SrLa₅Te₆ (C2/m, monoclinic) by r2SCAN+rVV10 -> nearest-neighbour La–Te distance 3.23 Å, nearest-neighbour Sr–Te distance 3.24 Å
Li₂CoRh₂O₆ (C2/m, monoclinic) by r2SCAN+U -> average Bader charge of Li 0.91 e, average Bader charge of Co 1.48 e, average Bader charge of Rh 1.44 e, average Bader charge of O -1.03 e
Ga₂TeS₄ (I4/m, tetragonal) by r2SCAN and r2SCAN+rVV10 -> total (electronic + ionic) dielectric constant 16.6
La2MgRh3As4 (P-4m2) by r²SCAN -> La 5d PDOS at EF (states/eV/La atom) 0.30, La 4f PDOS at EF (states/eV/La atom) 0.080, Rh 4d PDOS at EF (states/eV/Rh atom) 0.52, As 4s PDOS at EF (states/eV/As atom) 0.048, As 4p PDOS at EF (states/eV/As atom) 0.24
YScO3 (Ibca), electrons by r2SCAN + spin-orbit coupling -> max. power factor/τ (T = 300 K) 3.5 ×10¹⁰ W/(m K² s), max. power factor/τ (T = 600 K) 9.3 ×10¹⁰ W/(m K² s), max. power factor/τ (T = 900 K) 14 ×10¹⁰ W/(m K² s)
ordered Mg₀.₂₅Zn₀.₇₅S(001) surface (Pm, monoclinic), terminated by ZnS over ZnS and ZnS and, on the other side, terminated by MgS over ZnS by r²SCAN -> mean surface energy γ 0.56 J/m2, position of filled surface states above the valence band edge 0.18 eV, half the trace of the mean surface stress tensor (tensile positive) 0.1 N/m
tetragonal MgAs₄(100) contacted by CsCl-type PrHg(100), coincidence cell 3 by r2SCAN+rVV10 with HSE06 band edges (remark: this method failed a lab check: a barrier's change between two metals on one substrate; 4f levels left out) -> φBn 0.652 eV, φBp 0.751 eV
BiTeS (C2/m, monoclinic) by r2SCAN+rVV10 -> calculated density 6.71 g/cc, energy above the convex hull of competing phases 53 meV per atom, atomisation energy per atom 2.99 eV atom⁻¹
LiCuSe (F-43m, cubic) by SG4 -> C44 40.55 GPa, Hill-averaged Poisson ratio 0.282, speed of sound (longitudinal, polycrystalline) 4.577 km s⁻¹, polycrystalline shear wave velocity 2.521 km s⁻¹, Debye temperature from elastic wave velocities 333.2 K
ordered Li₄Ba₁.₅Ca₁.₅Si₂N₆ (C2/m, monoclinic) by r²SCAN -> high-frequency dielectric constant ε∞ (r2SCAN) 5.29
Rb₂KU₂O₇ (Cmcm, orthorhombic) by r2SCAN+U shifted to the HSE06 gap -> na(589 nm) 1.97, refractive index n along [010] at λ = 589 nm 1.99, nc(589 nm) 1.97
Gd₃Pd₂Rh₄In₃ (Imm2, orthorhombic) by PBEsol -> cell volume per atom 18.2 A^3/atom